First-principles data

## Ca₂Pd₃Si₂ (#12)
r²SCAN results
unit-cell volume: 266.7 Å³
number of formula units Z: 2

## NiAu4S3 (P63/mmc)
r2SCAN+rVV10 results
cell volume V (Z = 2): 286.1 Å³

## Pt₂Ga₃ (#164)
PW91 results
cell volume V: 86.08 Å³
number of formula units Z: 1

## Nb₇W (#139)
r²SCAN results
cell volume: 283.2 Å³
number of formula units Z: 2
volume per atom: 17.70 Å³

## CoPtSi₄ (#166)
GGA-PBEsol results
volume of the unit cell (hexagonal axes): 508.6 Å³
number of atoms in the cell: 36

## ordered Zr₀.₅Ti₀.₅O₂ (#115)
r²SCAN results
cell volume: 63.51 Å³
number of atoms in the cell: 6

## Mg₅CdSSe₅ (#157)
PBEsol+D3(BJ) results
conventional cell volume: 306.5 Å³
number of formula units Z: 1

## Ba₃Ca₃AlBiO₂ (#115)
GGA-PBE results
cell volume V: 280.0 Å³
number of atoms in the cell: 10
volume per atom: 28.00 Å³

## Dy3NiGaSe7 (P63)
r²SCAN results
unit-cell volume: 556.3 Å³
number of formula units Z: 2

## Be₂Al₂Si₂P₅N (#1)
GGA-PBEsol results
volume of the conventional unit cell: 189.4 Å³
number of formula units Z: 1

## CsMnS₂ (#2)
r²SCAN results
volume of the conventional unit cell (8 atoms): 248.1 Å³

## ZrReS4 (P-6m2)
PBE+D3(BJ) results
volume of the unit cell (6 atoms): 116.2 Å³

## AgPt (#123)
PET-OMAD-S (machine-learned potential) results
unit cell volume (Z = 1): 31.31 Å³

## BiAs3O6 (P4332)
r2SCAN+rVV10 results
unit cell volume: 1294 Å³
number of formula units Z: 8
volume per atom: 16.17 Å³

## rhombohedral bismuth ferrite
r²SCAN results
remark: not the ground state
unit cell volume (hexagonal axes): 379.1 Å³
number of formula units Z: 6

## La₂YBiO₄Te₂ (#38)
r²SCAN results
conventional cell volume (20 atoms): 421.2 Å³